Computed values

Crystal  Space group  Case  Theory  Result
Ba$_{2}$SeO$_{5}$  Pnma  -  r2SCAN with independent particles and HSE06's gap, at 589 nm  birefringence at 589 nm (if below the direct band gap) 0.068; n at 589 nm (for ħω < direct E$_{g}$) 1.90
Ag$_{2}$Cr$_{2}$TiSe$_{6}$  P$\bar{3}$1m  -  PBEsol  density of states within about 0.4 eV of the Fermi energy 0.278 states/eV per atom; degree of spin polarisation around E$_{F}$ 16.65 %; max. atomic spin moment m$_{s}$ 2.862 Bohr magnetons
CsK$_{4}$CuO$_{2}$Se  P4/mmm  uniaxially strained by +1.5% along [001]  PBEsol  softest optical mode frequency at q = 0 (negative if unstable) 50.37 cm^-1
RbCaMnCl$_{6}$  C2  -  r2SCAN+U+rVV10  Mn magnetic moment 3.78 Bohr magnetons
FePb$_{2}$C$_{6}$N$_{6}$  P$\bar{3}$  sheet, 1L  r2SCAN  VBM depth below vacuum 4.74 eV
ScMg$_{14}$Ag  P4/mmm  -  r2SCAN  mean net atomic charge of Sc from Bader analysis 0.81 e; mean net atomic charge of Mg from Bader analysis 0.13 e; mean net atomic charge of Ag from Bader analysis -2.66 e
LaNiRhGe2  I-4m2  -  r2SCAN  Im ε$_{inter}$ at ħω = 3 eV 9.8; Im ε$_{inter}$ at ħω = 5 eV 10
SrCaSiB$_{2}$O$_{7}$  Cmm2  ion: Mn2+  r2SCAN+U, scaled to measurement  E$_{em}$(Mn²⁺) from r²SCAN+U 2.03 eV
Ta2W3CN4  P3m1  -  MACE-MPA-0 (machine-learned potential)  softest optical mode frequency at q = 0 (negative if unstable) 53.40 cm^-1
SrTe3  P4/mmm  -  r2SCAN+rVV10  plasma frequency 7.30 eV; Fermi velocity v$_{F}$ (rms) 15.2 ×10⁵ m/s; λ × ρ$_{0}$ 14.1 ×10⁻¹⁶ Ω m²; minimum plasma energy ħω_p 7.15 eV; largest principal plasma frequency 7.38 eV; ρλ along the most favorable axis 14.0 ×10⁻¹⁶ Ω m²
Mg$_{3}$Ag$_{2}$Ga$_{2}$  Immm  -  r2SCAN  unscreened Drude ħω_p 6.41 eV; minimum Drude plasma frequency over polarization directions 5.39 eV; first (lowest) plasmon energy 10.99 eV; plasmonic FOM (−Re ε/Im ε) at 633 nm 0.60; solar energy absorption of an opaque layer 24 %; daylight transmission at 10 nm thickness 15 %
Cs$_{3}$Tl$_{3}$SrI$_{8}$  R$\bar{3}$m  -  r2SCAN+rVV10  calculated energy gap 3.64 eV